DFT results

Q: What does DFT (PBEsol) give for MgCuO2 (space group Amm2)?
A: The formation energy is -1.61 eV per atom.

Q: What does r2SCAN+U+rVV10 give for Mn1 O3 Tc1 (space group Pnma)?
A: The largest atomic moment is 4.16 μB, the magnetisation is 0.00 T and the lead of parallel spins over the best other order is -159 meV per magnetic atom.

Task: estimate the hybrid DFT (HSE06) result for Hf1 O7 Ta2 (space group P2_1) (no spin).
Answer: calculated band gap 5.04 eV

Q: What does DFT (PBE) give for a Co2 Ni1 Si6(100) slab (space group Immm) (7.6 Å film)?
A: The work function is 4.99 eV.

Q: What does DFT (PBEsol) give for TaNO (space group C2/m) (+1% biaxial strain in the (001) plane)?
A: The energy relative to the unstrained cell is 3.907 meV/atom and the mean in-plane stress, positive in tension is 4.782 GPa.

Q: What does DFT (r2SCAN) give for Au2 Ga1 Li1 (space group Fm-3m)?
A: The density is 12.60 g/cm³, the cohesive energy is 3.23 eV/atom and the states at Fermi level is 0.25 per eV per atom.

Q: What does DFT (PBEsol) give for LiScSiAs (space group P4/nmm)?
A: The formation energy is -0.76 eV per atom.

Task: estimate the DFT (r2SCAN) result for B1 Ga2 In2 Pt6 (space group R-3m).
Answer: formation energy -0.54 eV per atom

Task: estimate the DFT (r2SCAN) result for Mg1 Sc1 Zr1 (space group P4mm).
Answer: density 3.80 g/cm³, cohesive energy 3.81 eV/atom and states at Fermi level 0.90 per eV per atom

Measurements on TiAl (tetragonal P4/mmm) find a = 2.826, c = 4.074 Å (phase in multiphase Dy-doped Ti-Al alloy, XRD Rietveld refinement). Measurements on unstrained TiAl (γ, P4/mmm) find a density of 3.83 g/cm³.
Q: What does DFT (PBEsol) give for L10 TiAl (+1.5% biaxial strain in the (001) plane)?
A: The lattice constant a is 2.840 Å, the lattice constant c is 3.960 Å, the density is 3.892 g/cm³, the mean distance to the nearest neighbour is 2.820 Å, the shortest distance from Ti to its first shell of neighbours is 2.820 Å and the longest distance from Ti to its first shell of neighbours is 2.840 Å.

Q: What does PET-MAD-S 1.6 (machine-learned potential) give for Hg1 Mg1 S2 (space group R3m)?
A: The bulk modulus is 56 GPa.

Q: What does PBE+D3(BJ) give for a nanosheet of Se6 Sn2 Ti1 (space group R-3) (2 layers)?
A: The cleavage energy is 0.41 J/m².

Q: What does the Wannier-Mott model (on r2SCAN's masses and permittivity) give for GeWO4 (space group C2/c)?
A: The binding energy of the exciton by the Wannier-Mott model is 0.354 eV and the radius of the exciton by the Wannier-Mott model is 4.3 Å.

Task: estimate the hybrid DFT (HSE06) result for Cl1 Ga1 S1 (space group Pnma).
Answer: calculated band gap 3.90 eV

Q: What does PBEsol on HSE06 bands with spin–orbit coupling give for BeZnSe2 (space group R3m)?
A: The hole mobility at 300 K (in the basal plane) is 186.5 cm²/(V s), the hole mobility at 300 K (along c) is 60.31 cm²/(V s), the hole mobility at 300 K (in the strained plane, on average) is 186.5 cm²/(V s) and the hole mobility at 300 K (normal to the strained plane) is 60.31 cm²/(V s).

Task: estimate the r2SCAN+rVV10 result for Al6 C5 Mg3 Pb2 (space group P-3m1).
Answer: formation energy -0.16 eV per atom

Q: What does DFT (PBE) give for cubic NbC?
A: The density of states within about 0.4 eV of the Fermi level is 0.371 states/eV per atom, the Drude plasma energy (mean over directions) is 7.448 eV and the resistivity times mean free path, ρλ (mean over directions) is 7.186 10⁻¹⁶ Ω m².

Task: estimate the DFT (r2SCAN) result for CaPd2Ge2 (space group I4/mmm).
Answer: density of states within about 0.2 eV of the Fermi level 0.500 states/eV per atom

Q: What does DFT (PBEsol) give for Li2AgIn (space group F-43m)?
A: The elastic constant C44 is 42.34 GPa and the Poisson's ratio (Hill average) is 0.318.

Task: estimate the DFT (PBEsol) result for β-SrCN2 (-1.6% biaxial strain in the (0001) plane).
Answer: lowest optical phonon at the zone centre (negative if imaginary) 210.5 cm⁻¹

Q: What does HSE06 with spin-orbit coupling give for PbBi6Te10 (space group R-3m)?
A: The spin splitting at the conduction edge in HSE06 is 0.000 meV, the band gap with spin-orbit coupling in HSE06 is 0.21 eV, the spin splitting at the valence edge in HSE06 is 0.000 meV, the Rashba coefficient of the conduction edge in HSE06 is 0.00 eV Å, the Rashba coefficient of the valence edge in HSE06 is 0.00 eV Å and the excess of the least direct gap over the band gap with spin-orbit coupling in HSE06 is 0.02 eV.

Task: estimate the DFT (PBEsol) result for Ca2 Cl1 N1 (space group R-3m) (on the lattice of Sr2NCl).
Answer: lowest optical phonon at the zone centre (negative if imaginary) 59.76 cm⁻¹

Task: estimate the DFT (PBE) result for LuScPt2 (space group Fm-3m).
Answer: magnetic moment 0.00 μB per atom

Q: What does r2SCAN+rVV10 give for Ag2 F4 Hg1 (space group P4_32_12)?
A: The magnetic moment is 0.00 μB per atom.

Task: estimate the hybrid DFT (HSE06) result for Cl1 Lu1 Se1 (space group Pmmn).
Answer: calculated least direct gap 3.14 eV

Task: estimate the DFT (r2SCAN) result for Mn2 Se4 Th1 (space group I422).
Answer: density 6.47 g/cm³, energy above competing phases 143 meV/atom and cohesive energy 4.48 eV/atom

Q: What does PET-OMAD-S (machine-learned potential) give for Hf3 Ni4 Sn4 Ti1 (space group P-43m)?
A: The transverse speed of sound in a polycrystal is 2.645 km/s and the elastic Debye temperature is 333.8 K.

As measured, CaSiO3 (wollastonite, P-1) has a density of 2.8 g/cm³.
Task: estimate the DFT (r2SCAN) result for CaSiO3 (space group R-3c).
Answer: density 2.793 g/cm³, mean distance to the nearest neighbour 1.732 Å, lattice constant a 5.412 Å, lattice constant c 16.34 Å and mean distance from the Si site to its 3 nearest neighbours 1.575 Å

Q: What does DFT (r2SCAN) give for AlB2-type TiB2?
A: The density of states within about 0.2 eV of the Fermi level is 0.124 states/eV per atom, the Drude plasma energy (mean over directions) is 3.709 eV, the Drude plasma energy (in the basal plane) is 3.800 eV, the Drude plasma energy (along c) is 3.520 eV, the resistivity times mean free path, ρλ (mean over directions) is 22.80 10⁻¹⁶ Ω m² and the resistivity times mean free path, ρλ (in the basal plane) is 20.97 10⁻¹⁶ Ω m².

Q: What does DFT (r2SCAN) give for O3-NaTiS2?
A: The mean ε2 of the transitions between bands from 800 to 2500 nm is 5.1, the mean absorption of a small sphere in water from 700 to 1350 nm is 11.9 μm² per μm³ and the mean absorption of a small sphere in water from 400 to 700 nm is 3.9 μm² per μm³.

Task: estimate the DFT (PBEsol) result for Mg2 O6 Si1 Ti1 (space group R3).
Answer: birefringence (extraordinary less ordinary index) -0.192

Task: estimate the r2SCAN+rVV10 result for RaBiO2Br (space group Cmcm).
Answer: density 7.57 g/cm³, energy above competing phases -98 meV/atom and cohesive energy 4.41 eV/atom